{"compound": "Pd1 Pt1 W1", "space_group": "Cmcm", "method": "LDA", "cell volume (Z = 4) [Å³]": 174.2, "volume per atom [Å³]": 14.52}
{"compound": "Cr2 Pt9 Zn1", "space_group": "P4/mmm", "method": "r²SCAN", "cell volume [Å³]": 177.5, "number of atoms in the cell": 12}